DFT results

GeSi2 (P-3m1, #164) | PBEsol | conventional cell volume 125.0 Å³ | number of atoms in the cell 6